Crystal; Space group; Functional; Remark; Result
Li4AgCl5; R-3m; LDA; -; "unit cell volume (hexagonal axes) 485.8 Å³; number of formula units Z 3; volume per atom 16.19 Å³"
InY₂AlN₄; P4̄m2, No. 115; PBEsol; -; cell volume (8 atoms) 117.2 Å³
In3Al3P2Sb4; Cm; PBE; -; "conventional cell volume 711.7 Å³; number of atoms in the cell 24; volume per atom 29.66 Å³"
lithium gallium selenide; P4₁2₁2, No. 92; r²SCAN+rVV10; -; unit cell volume (Z = 4) 382.4 Å³
magnesite (magnesium carbonate); -; LDA; -; "cell volume V (hexagonal axes) 267.3 Å³; number of formula units Z 6"
YRhAuCd; Pmmm; HSE06; -; volume of the conventional unit cell (4 atoms) 77.57 Å³
V₆CrGa; Pm3̄, No. 200; PBEsol; -; "unit-cell volume 102.5 Å³; number of formula units Z 1; volume per atom 12.81 Å³"
Mn₂OsC₆As₆; P3̄1m, No. 162; r2SCAN; -; "unit cell volume 329.9 Å³; number of atoms in the cell 15"
In₄GaN₅; I4̄, No. 82; r²SCAN+D4; -; "conventional cell volume 290.7 Å³; number of atoms in the cell 20"
Ta₂HSe₄; R3m, No. 160; r2SCAN; -; "volume of the unit cell (hexagonal axes) 424.4 Å³; number of atoms in the cell 21"
Ba₂LuGaAu₂Te₆; C2/m, No. 12; PET-OMat-S (machine-learned potential); -; unit cell volume (Z = 2) 753.4 Å³
C₈H₄O₄Sn; C2, No. 5; r²SCAN+rVV10; -; volume of the unit cell (68 atoms) 751.4 Å³
MnFe3Pt2Co2; Amm2; SevenNet-0 (machine-learned potential); doubtful: it relaxed to a cell whose proportions differ from the given one's by over 8%; "cell volume 198.5 Å³; number of formula units Z 2"
B2 NiAl; Pm-3m; HSE03; -; "cell volume (Z = 1) 23.54 Å³; volume per atom 11.77 Å³"
ZnAlBiTe; Cm, No. 8; HSE06; -; "unit cell volume 244.6 Å³; number of atoms in the cell 8"
Be₂CdHgSe₄; I4̄, No. 82; PBEsol; -; "cell volume 348.0 Å³; number of formula units Z 2"
B20 osmium monosilicide; -; r²SCAN-L; -; volume of the unit cell (8 atoms) 109.8 Å³
Al2ZnGeO6; R3; HSE06; -; volume of the unit cell (hexagonal axes, Z = 3) 272.5 Å³
YPt4; Imma; PBEsol; -; "conventional cell volume 334.8 Å³; number of formula units Z 4; volume per atom 16.74 Å³"
germanium dioxide; I4₁/amd, No. 141; PBEsol; -; volume of the conventional unit cell (12 atoms) 126.2 Å³
BaAuSi3; I4mm; PBEsol; -; "volume of the unit cell 199.8 Å³; number of atoms in the cell 10; volume per atom 19.98 Å³"
TlSb₂I₃; C2/m, No. 12; r²SCAN+rVV10; -; unit-cell volume (24 atoms) 932.9 Å³
H2HgF4; C2/m; optB88-vdW; -; conventional cell volume (Z = 2) 156.7 Å³
TaMoIr₂; Cmmm, No. 65; r2SCAN; -; "conventional cell volume 122.2 Å³; number of atoms in the cell 8"
Ge₅C; I4̄m2, No. 119; SevenNet-0 (machine-learned potential); doubtful: it relaxed to a cell whose proportions differ from the given one's by over 8%; "unit cell volume 225.2 Å³; number of formula units Z 2"
Zn₂TeS; P4̄m2, No. 115; PBEsol; -; unit cell volume (4 atoms) 93.43 Å³
CeCoSi3; Fmm2; r2SCAN; -; "conventional cell volume 317.7 Å³; number of atoms in the cell 20"
NaOsH₂Cl₈; C2/m, No. 12; r²SCAN+rVV10; -; "unit cell volume 543.4 Å³; number of atoms in the cell 24"
Re₂S₃Te; Imm2, No. 44; PBE+D3(BJ); -; unit cell volume (24 atoms) 460.1 Å³
TaTi₂Ru; P4/mmm, No. 123; rev-vdW-DF2; -; volume of the unit cell (Z = 1) 63.40 Å³
MoPt₃Te₈; C2/m, No. 12; r²SCAN+rVV10; -; cell volume V (24 atoms) 614.2 Å³
Zn₈Te₇S; P4̄2m, No. 111; r²SCAN+rVV10; -; cell volume V (16 atoms) 430.2 Å³